## monoclinic AgNiI₄ in C2
SOGGA11 results
magnetic moment: 0.00 μB per formula unit

## monoclinic Bi₃O₄I in P2/c
r2SCAN+rVV10 results
net magnetic moment: 0.00 μB/formula unit

## cubic TaCoNiAl in F-43m
r2SCAN results
total spin moment: 0.00 μB per formula unit

## tetragonal CaNiBN in P4/nmm
r2SCAN results
magnetic moment: 0.00 μB/formula unit

## trigonal BaV₂CoO₈ in P-3
r2SCAN+rVV10 results
magnetic moment: 5.00 μB per formula unit

## orthorhombic La₃Ge₂Si in Pnma
r2SCAN results
net moment: 0.00 μB per formula unit

## tetragonal VAg₆In in P4/mmm
optB88-vdW results
remark: not the ground state
total magnetic moment: 3.19 μB/formula unit

## monoclinic Ag₂CdSiO₄ in Pc
r2SCAN+rVV10 results
total spin moment: 0.00 μB/formula unit

## Cu3As5TeO18 in P321
r2SCAN results
total spin moment per formula unit: 2.00 μB

## tetragonal pentamolybdenum trisilicide in I4/mcm
BLYP results
magnetic moment: 0.00 μB/formula unit

## Cr2Rh3 in I4/mmm
r2SCAN results
magnetic moment: 0.00 μB per formula unit

## Heusler MnRu₂Sb
HISS results
remark: other calculations of this phase find no net moment
total magnetic moment per formula unit: 4.31 μB

## orthorhombic NiCuZn₂ in Pmmn
r2SCAN results
total magnetic moment per formula unit: 0.00 μB

## Hf3SnO8 in P-1
HSEsol results
total magnetic moment: 0.00 μB/formula unit

## orthorhombic AgBiSBr₂ in Cmcm
r2SCAN+rVV10 results
net moment: 0.00 μB per formula unit

## RbTl2F3 in P4/mmm
r2SCAN results
net moment: 0.00 μB/formula unit

## monoclinic Rb₂NaTlZn₆O₈ in P2₁
r2SCAN results
total magnetic moment: 0.00 μB/formula unit

## Li2CuAlSiS5 in P1
HSE06 results
total magnetic moment per formula unit: 0.00 μB

## tetragonal BaPdSn₃ in I4mm
r2SCAN results
magnetic moment: 0.00 μB per formula unit

## tetragonal GaTaF₆ in P4₂/mcm
r2SCAN+rVV10 results
net magnetic moment: 0.00 μB/formula unit

## monoclinic Ag₃Hf₂F₁₄ in C2/m
PBE results
total spin moment: 0.00 μB per formula unit

## orthorhombic MgCo₂As₂ in Fmmm
PBEsol results
remark: another spin order may be lower
magnetic moment: 0.97 μB per formula unit

## Be2MnO3 in Cmc21
r2SCAN+U+rVV10 results
total spin moment per formula unit: 0.00 μB

## Eu3Bi2S4F4 in I4/mmm
r2SCAN+rVV10 results
total magnetic moment per formula unit: 20.35 μB

## orthorhombic potassium ferrite in Pbca
HSE06+D3 results
remark: in its own antiferromagnetic order
total magnetic moment: 0.00 μB/formula unit

## rhombohedral Ti₂AsTe₂ in R-3m
r2SCAN results
magnetic moment: 0.00 μB/formula unit

## trigonal TaVWCrAgAl in P3m1
r2SCAN results
magnetic moment: 0.01 μB per formula unit

## orthorhombic Th₂Tc₃CoSi₄ in Ibam
r2SCAN results
total magnetic moment: 0.00 μB/formula unit

## tetragonal CsZnPS₄ in P4/n
r2SCAN+rVV10 results
total magnetic moment: 0.00 μB/formula unit

## xenotime yttrium phosphate in I4₁/amd
HSE06 results
net magnetic moment: 0.00 μB per formula unit

## triclinic NaTiVF₆ in P1
r2SCAN+U results
net magnetic moment: 0.00 μB per formula unit

## K3LiI4 in R3m
r2SCAN+rVV10 results
total magnetic moment per formula unit: 0.00 μB